First-principles data

[r²SCAN] ordered Ga₀.₅Al₀.₅Bi (112̄0) (#160), t_film = 6.7 Å: surface energy = 0.46 J/m2